DFT results

[r2SCAN+rVV10] amorphous (HfO2)0.75(MgO)0.25 (remark: a learned potential made the glass; this method failed its lab check; its conductivities tend to be low): Allen-Feldman thermal conductivity at 300 K = 0.837 W/mK, 300 K thermal diffusivity = 0.323 mm²/s
[r2SCAN] ScIrPdGa (F-43m): Fermi-level density of states = 0.51 per eV per atom
[r2SCAN+rVV10 with HSE06 band edges] P6/mmm NbB2(11-20) on P21/c HfO2(10-1) (remark: this method failed a lab check: a barrier's change between two metals on one substrate): electron Schottky barrier = 2.18 eV, hole Schottky barrier = 3.48 eV
[r2SCAN] Mg2AgAu (P4/mmm): bare Drude plasma energy = 8.35 eV, lowest principal unscreened plasma frequency = 8.18 eV, lowest bulk plasmon energy = 7.87 eV, plasmonic quality factor −ε1/ε2 at 633 nm = 2.1, absorptance averaged over the solar spectrum in the opaque limit = 15 %, light transmittance τv of a 10 nm layer = 30 %
[r2SCAN] Li8Nb2O9 (P-1, triclinic): ε∞ = 3.66, ε_ion = 16.1, index of refraction = 1.91, n_max − n_min = 0.057, sub-bandgap reflectance = 0.098, high-frequency polarizability α∞ = 20.2 Å³ per formula unit
[r2SCAN] AgCrPd6 (P4/mmm, tetragonal): bulk modulus B0 = 164 GPa
[r2SCAN+rVV10] Cl6Fr2Pu (P-3m1, trigonal): magnitude of the Pu spin magnetic moment with spin-orbit coupling = 3.66 Bohr magnetons, net spin moment with SOC = 3.84 μB per formula unit
[HSE06+SOC] HgMgTe2 (Pmn21, orthorhombic): Seebeck coefficient at zero doping and T = 600 K = -610 μV K⁻¹, Seebeck coefficient at zero doping and T = 900 K = -400 μV K⁻¹
[SevenNet-l3i5 (machine-learned potential)] Co2NiGe2 (R3m): wavenumber of the lowest-lying optical phonon at the Brillouin zone centre (negative if imaginary) = 132.6 cm^-1
[r2SCAN+rVV10] AlCsP2S5Se2 (C2, monoclinic): effective electron mass at 16° to the a* axis = 0.63 m_0, effective mass of electrons along the crystallographic b axis = 1.7 m_0, electron effective mass at 16° from the c axis = 3.0 m_0
[HSE06] Cs2O12Re3U (R-3m, rhombohedral): calculated energy band gap = 0.00 eV
[r2SCAN] ScHfNiRh (F-43m): imaginary dielectric function ε2 (interband only) at 3 eV = 9.4, imaginary dielectric function ε2 (interband only) at 5 eV = 9.2
[HSE06+SOC] In2SiTe6 (C2/c, monoclinic), CB electrons: absolute Seebeck coefficient S(T = 600 K) at doping level N = 1e+18 cm⁻³ = -625 μV K⁻¹, absolute Seebeck coefficient S(T = 600 K) at doping level N = 1e+19 cm⁻³ = -427 μV K⁻¹, absolute Seebeck coefficient S(T = 600 K) at doping level N = 1e+20 cm⁻³ = -232 μV K⁻¹, absolute Seebeck coefficient S(T = 600 K) at doping level N = 1e+21 cm⁻³ = -63 μV K⁻¹
[HSE06] CoCuF4 (I4/mcm, tetragonal): max abs(m) in Co atomic spheres = 2.73 Bohr magnetons, max abs(m) in Cu atomic spheres = 0.82 Bohr magnetons
[r2SCAN] LiO6RuSc2 (P21/c, monoclinic): magnetic moment per atom = 0.00 μ_B/atom
[r2SCAN] BeSe2Zn (Pmc21, orthorhombic) (remark: without LO-TO splitting): highest phonon wavenumber at q = 0 (without LO–TO splitting) = 518 cm^-1